compound & symmetry & method & result \\
\hline
CdCa$_3$ON$_2$ & P4/mmm, no. 123 & DFT (r2SCAN) & volume of the unit cell 112.6 Å³; number of atoms in the cell 7 \\
TiMoC$_{2}$ & #166 & DFT-PBEsol & volume of the unit cell (hexagonal axes) 119.6 Å³; number of formula units Z 3 \\